First-principles data

Hf8MnCo2Ni (C222) was studied in DFT-PBE, where its unit cell volume (Z = 2) equals 434.9 Å³ and its volume per atom equals 18.12 Å³. Within PET-OMAD-S+D3(BJ) (machine-learned potential), C28H14O6 (P2_1/c) is found to have a volume of the conventional unit cell of 919.9 Å³ and a number of formula units Z of 2. Within DFT-PBE, Ga5Sb3Bi2 (R3m) is found to have a cell volume V (hexagonal axes) of 941.9 Å³ and a number of atoms in the cell of 30. chromium(II) selenide (P6_3/mmc) was studied in optB86b-vdW (remark: not the ground state), where its unit cell volume equals 71.07 Å³, its number of atoms in the cell equals 4 and its volume per atom equals 17.77 Å³. La2(SeO3)2(SeO4) (C2/c) was studied in DFT (r2SCAN), where its cell volume equals 898.2 Å³ and its number of atoms in the cell equals 60. Within RPBE, Cu2ScGaO4 (P-3m1) is found to have a cell volume V (8 atoms) of 101.7 Å³ and a volume per atom of 12.71 Å³. Within DFT-PBEsol, YGa2 (P6/mmm) is found to have a unit cell volume of 60.60 Å³ and a number of formula units Z of 1. TlCdF2Br (P4mm) was studied in r2SCAN+rVV10, where its cell volume equals 117.9 Å³, its number of atoms in the cell equals 5 and its volume per atom equals 23.59 Å³.